With r2SCAN+rVV10, we obtain for hexagonal Rb2Na (P6_3/mmc) a unit cell volume of 447.7 Å³ and a number of formula units Z of 2.

With SCAN0, we obtain for trigonal BeCd2Se2Te (P3m1) a unit cell volume of 157.3 Å³ and a number of atoms in the cell of 6.

With GGA-PBEsol, we obtain for rhombohedral Ta5W3C8 (R-3m) a unit cell volume (hexagonal axes, 48 atoms) of 511.9 Å³ and a volume per atom of 10.66 Å³.

With r²SCAN, we obtain for RuIrGaGe (F-43m) a unit cell volume of 220.3 Å³, a number of formula units Z of 4 and a volume per atom of 13.77 Å³.

Calculations on tetragonal ordered In0.5Al0.5S (I-42d) with rev-vdW-DF2 yield a conventional cell volume (16 atoms) of 390.0 Å³.

Calculations on monoclinic PtNiGeSi (Pm) with WC yield a unit cell volume of 114.1 Å³ and a number of atoms in the cell of 8.

With GGA-PBEsol, we obtain for CoMn2TaO6 (P1) a unit cell volume (10 atoms) of 105.6 Å³ and a volume per atom of 10.56 Å³.

Calculations on reidite (ZrSiO4) with r²SCAN yield a volume of the conventional unit cell of 236.7 Å³ and a number of atoms in the cell of 24.

With r2SCAN+rVV10, we obtain for monoclinic Cs2CrTiCl6 (C2/m) a unit cell volume of 542.0 Å³, a number of formula units Z of 2 and a volume per atom of 27.10 Å³.

With rVV10, we obtain for V5Te2 (I4/mmm) a unit cell volume (Z = 2) of 252.3 Å³ and a volume per atom of 18.02 Å³.

Calculations on orthorhombic HfTi2Sn (Pmmm) with rev-vdW-DF2 yield a unit cell volume (4 atoms) of 77.96 Å³ and a volume per atom of 19.49 Å³.

With HSE, we obtain for TiZrB2 (Amm2) a unit cell volume of 95.93 Å³ and a number of atoms in the cell of 8.

Calculations on monoclinic LaNiF7 (P2_1) with r²SCAN yield a unit cell volume (18 atoms) of 253.8 Å³ and a volume per atom of 14.10 Å³.

Calculations on tetragonal Cd2SeTe (P-4m2) with MACE-MPA-0 (machine-learned potential) yield a unit-cell volume of 133.4 Å³ and a number of formula units Z of 1.

With GGA-PBEsol, we obtain for orthorhombic La2AlSn (Amm2) a conventional cell volume of 237.7 Å³, a number of atoms in the cell of 8 and a volume per atom of 29.72 Å³.

Calculations on rhombohedral RbInO2 (R3m) with HSE yield a volume of the unit cell (hexagonal axes, Z = 3) of 187.4 Å³.

With HSE, we obtain for tetragonal Ag6GeO4(SO4) (I4_1/amd) a unit cell volume of 932.5 Å³ and a number of formula units Z of 4.

With WC, we obtain for LaBiCu2O4 (P-3m1) a volume of the conventional unit cell (8 atoms) of 141.5 Å³.

Calculations on trigonal InAl5As3P3 (P3m1) with GGA-PBEsol yield a unit cell volume of 269.4 Å³ and a number of atoms in the cell of 12.

Calculations on orthorhombic SrPdSiGe2 (Fmm2) with vdW-DF3-opt1 yield a volume of the unit cell (Z = 4) of 394.0 Å³ and a volume per atom of 19.70 Å³.

With r2SCAN+rVV10, we obtain for rhombohedral Rb2ThB6O12 (R-3) a cell volume V (hexagonal axes) of 845.5 Å³, a number of atoms in the cell of 63 and a volume per atom of 13.42 Å³.

Calculations on cubic LiBeZrAu (F-43m) with GGA-PBEsol yield a conventional cell volume of 239.6 Å³, a number of formula units Z of 4 and a volume per atom of 14.98 Å³.

With PET-MAD-S 1.6 (machine-learned potential), we obtain for orthorhombic Ta2CN (Imm2) a cell volume (Z = 4) of 178.2 Å³ and a volume per atom of 11.14 Å³.

With revPBE, we obtain for braunite (Mn7SiO12) a conventional cell volume (Z = 8) of 1739 Å³ and a volume per atom of 10.87 Å³.